{"compound": "L12 Pt₃Sn", "space_group": "Pm3̄m, No. 221", "system": "start: HSE06", "method": "G₀W₀@HSE06 with spin-orbit coupling", "G0W0 class margin [eV]": 0.79}